Simulation summary

At the r2SCAN+rVV10 level, amorphous GeSbSe (atomic ratio Ge:Sb:Se = 25:20:55) (remark: a learned potential made the glass) shows a vibrational specific heat (harmonic, T = 100 K) of 0.210 kJ/(kg K), a vibrational specific heat (harmonic, T = 150 K) of 0.246 kJ/(kg K), a vibrational specific heat (harmonic, T = 200 K) of 0.263 kJ/(kg K), a vibrational specific heat (harmonic, T = 250 K) of 0.272 kJ/(kg K), a vibrational specific heat (harmonic, T = 300 K) of 0.277 kJ/(kg K) and a vibrational specific heat (harmonic, T = 400 K) of 0.283 kJ/(kg K).

At the r2SCAN+rVV10 level, amorphous zirconium zinc oxide (Zr$_{0.63}$Zn$_{0.37}$O$_{1.63}$) (remark: a learned potential made the glass) shows a vibrational specific heat (harmonic, T = 100 K) of 0.195 kJ/(kg K), a vibrational specific heat (harmonic, T = 150 K) of 0.298 kJ/(kg K), a vibrational specific heat (harmonic, T = 200 K) of 0.376 kJ/(kg K), a vibrational specific heat (harmonic, T = 250 K) of 0.432 kJ/(kg K), a vibrational specific heat (harmonic, T = 300 K) of 0.472 kJ/(kg K) and a vibrational specific heat (harmonic, T = 400 K) of 0.522 kJ/(kg K).

According to r2SCAN+rVV10, amorphous Al21.9B10.7Na4.9Si3.7O58.8 (remark: a learned potential made the glass) has a vibrational specific heat (harmonic, T = 100 K) of 0.297 kJ/(kg K), a vibrational specific heat (harmonic, T = 150 K) of 0.465 kJ/(kg K), a vibrational specific heat (harmonic, T = 200 K) of 0.608 kJ/(kg K), a vibrational specific heat (harmonic, T = 250 K) of 0.727 kJ/(kg K), a vibrational specific heat (harmonic, T = 300 K) of 0.825 kJ/(kg K) and a vibrational specific heat (harmonic, T = 400 K) of 0.970 kJ/(kg K).

At the r2SCAN+rVV10 level, amorphous SiCN:H (24 at.% Si, 48 at.% C, 11 at.% N and 17 at.% H, 2.018 g/cm3) (remark: a learned potential made the glass) shows a vibrational specific heat (harmonic, T = 100 K) of 0.216 kJ/(kg K), a vibrational specific heat (harmonic, T = 150 K) of 0.390 kJ/(kg K), a vibrational specific heat (harmonic, T = 200 K) of 0.557 kJ/(kg K), a vibrational specific heat (harmonic, T = 250 K) of 0.707 kJ/(kg K), a vibrational specific heat (harmonic, T = 300 K) of 0.838 kJ/(kg K) and a vibrational specific heat (harmonic, T = 400 K) of 1.05 kJ/(kg K).

According to r2SCAN+rVV10, amorphous TiO2 (remark: a learned potential made the glass) has a vibrational specific heat (harmonic, T = 500 K) of 0.822 kJ/(kg K) and a vibrational specific heat (harmonic, T = 600 K) of 0.853 kJ/(kg K).

According to r2SCAN+rVV10, amorphous Ta20.5Si3.9Ti3.9Ga1.8O69.8 (remark: a learned potential made the glass) has a vibrational specific heat (harmonic, T = 100 K) of 0.143 kJ/(kg K), a vibrational specific heat (harmonic, T = 150 K) of 0.212 kJ/(kg K), a vibrational specific heat (harmonic, T = 200 K) of 0.266 kJ/(kg K), a vibrational specific heat (harmonic, T = 250 K) of 0.308 kJ/(kg K), a vibrational specific heat (harmonic, T = 300 K) of 0.340 kJ/(kg K) and a vibrational specific heat (harmonic, T = 400 K) of 0.384 kJ/(kg K).

According to r2SCAN+rVV10, amorphous AgSbTeS (atomic ratio Ag:Sb:Te:S = 11:33:17:39) (remark: a learned potential made the glass) has a vibrational specific heat (harmonic, T = 500 K) of 0.284 kJ/(kg K) and a vibrational specific heat (harmonic, T = 600 K) of 0.285 kJ/(kg K).

According to r2SCAN+rVV10, amorphous Nb73Bi27 oxide (remark: a learned potential made the glass) has a vibrational specific heat (harmonic, T = 500 K) of 0.450 kJ/(kg K) and a vibrational specific heat (harmonic, T = 600 K) of 0.464 kJ/(kg K).